Computed values

hcp Au (P63/mmc) | DFT (LDA) | unit cell volume (2 atoms): 33.25 Å³ | volume per atom: 16.63 Å³
Mo$_{5}$Sb$_{4}$ (I4/m, no. 87) | MACE-MPA-0 (machine-learned potential) | unit cell volume: 347.6 Å³ | number of atoms in the cell: 18
RbKAuBi (Ama2, no. 40) | r²SCAN+D3(BJ)-ATM | unit cell volume (Z = 4): 584.6 Å³
InB$_{3}$P$_{2}$As$_{2}$ (Cm, no. 8) | DFT-HSE06 | unit cell volume: 249.6 Å³ | number of atoms in the cell: 16
defect chalcopyrite HgAl$_{2}$S$_{4}$ | HSE06+D3 | unit cell volume: 302.1 Å³ | number of formula units Z: 2
KMoCl$_{5}$ (C2/c, no. 15) | r²SCAN+U+rVV10 | unit cell volume: 778.7 Å³ | number of atoms in the cell: 28 | volume per atom: 27.81 Å³
BeTe$_{2}$ (P-42$_{1}$m, no. 113) | rev-vdW-DF2 | unit cell volume (Z = 2): 167.2 Å³
AgInTe$_{2}$ chalcopyrite | DFT (LDA) | unit cell volume (Z = 4): 512.6 Å³
Fe$_{2}$OF$_{4}$ (P2$_{1}$/c, no. 14) | r²SCAN+U | unit cell volume (28 atoms): 331.5 Å³ | volume per atom: 11.84 Å³
Ac$_{2}$InSe$_{4}$Br (Pbam, no. 55) | r²SCAN+rVV10 | unit cell volume: 436.5 Å³ | number of atoms in the cell: 16
ZnTiO$_{3}$ (Cmc2$_{1}$, no. 36) | DFT-r2SCAN | unit cell volume (Z = 4): 210.9 Å³ | volume per atom: 10.54 Å³
ReTe$_{2}$ (Pa-3, no. 205) | DFT-PBE | unit cell volume (Z = 4): 279.7 Å³ | volume per atom: 23.31 Å³
Zn$_{2}$PCl (P3m1, no. 156) | PBEsol+D3(BJ) | unit cell volume (4 atoms): 84.80 Å³
CuInGa4S8 (P-42m) | DFT-r2SCAN | unit cell volume: 299.0 Å³ | number of atoms in the cell: 14
Rb$_{5}$K$_{3}$Th$_{2}$Se$_{8}$ (P1, no. 1) | DFT-HSE06 | unit cell volume: 713.8 Å³ | number of formula units Z: 1 | volume per atom: 39.66 Å³
Cu$_{2}$S (Cmcm, no. 63) | DFT-r2SCAN | unit cell volume: 194.5 Å³ | number of atoms in the cell: 12 | volume per atom: 16.21 Å³
Dy$_{2}$Ni$_{2}$Cd$_{3}$ (Cmmm, no. 65) | DFT-r2SCAN | unit cell volume: 284.8 Å³ | number of formula units Z: 2
BaAg$_{2}$Pb (Pmmn, no. 59) | DFT-r2SCAN | unit cell volume: 231.5 Å³ | number of atoms in the cell: 8
Ba$_{6}$As$_{4}$BiSb (P31m, no. 157) | DFT-HSE06 | unit cell volume (Z = 1): 466.3 Å³
V2O5 (I4/mmm) | DFT-PBE | unit cell volume (14 atoms): 218.6 Å³
Sn$_{2}$SSe (R-3m, no. 166) | DFT-PBEsol | unit cell volume (hexagonal axes, 12 atoms): 298.1 Å³
MgCoAu (Amm2, no. 38) | EAM (force field) (remark: doubtful: it relaxed to a cell whose proportions differ from the given one's by over 8%) | unit cell volume: 194.9 Å³ | number of formula units Z: 4 | volume per atom: 16.24 Å³
Eu$_{2}$Si (Pnma, no. 62) | HSEsol | unit cell volume (12 atoms): 359.6 Å³
KGeON (Pca2$_{1}$, no. 29) | r²SCAN+rVV10 | unit cell volume (16 atoms): 239.7 Å³
RuCu$_{8}$ (I4/mmm, no. 139) | HSE12s | unit cell volume: 221.4 Å³ | number of formula units Z: 2 | volume per atom: 12.30 Å³
Ba$_{3}$SrO$_{3}$ (R3m, no. 160) | DFT-r2SCAN | unit cell volume (hexagonal axes, Z = 3): 638.8 Å³ | volume per atom: 30.42 Å³
Al2PAs (Pmc21) | TM | unit cell volume: 171.2 Å³ | number of formula units Z: 2
ScInS$_{3}$ (I4$_{1}$/amd, no. 141) | HSE06+D3 | unit cell volume: 1787 Å³ | number of atoms in the cell: 80
L21 Co$_{2}$FeSi | DFT-PBEsol | unit cell volume: 170.9 Å³ | number of formula units Z: 4 | volume per atom: 10.68 Å³
wurtzite HgSe | PET-OMAD-S+D3(BJ) (machine-learned potential) | unit cell volume: 111.5 Å³ | number of formula units Z: 2 | volume per atom: 27.87 Å³
Au$_{5}$AgZn (P4/mmm, no. 123) | DFT-r2SCAN | unit cell volume (7 atoms): 124.6 Å³
NaYF$_{4}$ (R-3m, no. 166) | DFT-PBE | unit cell volume (hexagonal axes): 261.7 Å³ | number of formula units Z: 3